First-principles data

Crystal	Space group	Functional	Result
Ni5AlAs	P4/mmm	r2SCAN meta-GGA	cell volume 82.92 Å³; number of atoms in the cell 7; volume per atom 11.85 Å³
tetragonal Nb3Mo3C4	P4mm	MACE-MPA-0 (machine-learned potential)	cell volume (Z = 1) 123.8 Å³
monoclinic RaLa2F8	C2/m	r2SCAN meta-GGA	cell volume (22 atoms) 362.6 Å³
trigonal InSi6	P-3m1	r2SCAN meta-GGA	cell volume (Z = 11) 1639 Å³
fluorite-type SiO2	Fm-3m	PET-MAD-S 1.6 (machine-learned potential)	cell volume 93.13 Å³; number of formula units Z 4
EuPd2Si2	I4/mmm	DFT (PBEsol)	cell volume (Z = 2) 172.4 Å³; volume per atom 17.24 Å³
K3TaTe4	Pnma	r²SCAN+rVV10	cell volume (Z = 4) 1234 Å³; volume per atom 38.56 Å³
orthorhombic B3P2N	Cmc21	GFN1-xTB (tight binding)	cell volume 236.3 Å³; number of atoms in the cell 24; volume per atom 9.846 Å³